Calculations on Ba2CuO6W (I4/mmm) with r2SCAN+U with independent particles and r2SCAN+U's gap, at long wavelengths yield a long-wavelength birefringence in the independent-particle approximation of 0.168 and a long-wavelength refractive index (IPA) of 2.32. Calculations on Y2W2O7 (C2/m) with r2SCAN+U with independent particles and r2SCAN+U's gap, at long wavelengths yield a long-wavelength birefringence in the independent-particle approximation of 0.050 and a long-wavelength refractive index (IPA) of 2.29.